Calculated properties

C4H20B4Cl2N2O6 (P-1) (uniaxial [010] strain of +1.6%) was studied in HSE06+D3, where its d_max from H to its first coordination shell equals 1.088 angstrom.